Calculated properties

Q: What does r²SCAN+rVV10 give for monoclinic CeKSiS4 in P21/m, no. 11?
A: The valence band edge splitting ΔE_v between spin channels is 1.40 eV and the E_CBM(opposite spin) − E_CBM is 0.77 eV.

Task: estimate the r2SCAN meta-GGA result for rhombohedral YbYAl6B8O24 in R32, no. 155.
Answer: valence band edge splitting ΔE_v between spin channels 0.00 eV and E_CBM(opposite spin) − E_CBM 5.69 eV

Task: estimate the r²SCAN+rVV10 result for tetragonal ZnEuCl4 in I41/a, no. 88.
Answer: valence band edge splitting ΔE_v between spin channels 3.92 eV and E_CBM(opposite spin) − E_CBM 0.15 eV

Q: What does r²SCAN+U give for monoclinic KCoFeP2O8 in P21/c, no. 14?
A: The valence band edge splitting ΔE_v between spin channels is 0.31 eV and the E_CBM(opposite spin) − E_CBM is 1.38 eV.

Task: estimate the r²SCAN+U result for trigonal FeCaTeO6 in P-31c, no. 163.
Answer: valence band edge splitting ΔE_v between spin channels 0.77 eV and E_CBM(opposite spin) − E_CBM 1.26 eV

Q: What does r2SCAN meta-GGA give for tetragonal Eu2GeMoO8 in I-4, no. 82?
A: The valence band edge splitting ΔE_v between spin channels is 0.28 eV and the E_CBM(opposite spin) − E_CBM is 2.31 eV.

Q: What does r²SCAN+U give for cubic MoKRb2F6 in Fm-3m, no. 225?
A: The valence band edge splitting ΔE_v between spin channels is 3.29 eV and the E_CBM(opposite spin) − E_CBM is 0.17 eV.

Q: What does r²SCAN+U give for SrFe2AmO6 in Pmn21?
A: The valence band edge splitting ΔE_v between spin channels is 0.12 eV and the E_CBM(opposite spin) − E_CBM is 1.90 eV.

Task: estimate the r2SCAN meta-GGA result for orthorhombic Pu2LaN4 in Cmc21, no. 36.
Answer: valence band edge splitting ΔE_v between spin channels 0.51 eV and E_CBM(opposite spin) − E_CBM 0.51 eV

Q: What does r²SCAN+U give for rhombohedral Sr6YCrB6O18 in R-3, no. 148?
A: The valence band edge splitting ΔE_v between spin channels is 0.48 eV and the E_CBM(opposite spin) − E_CBM is 0.69 eV.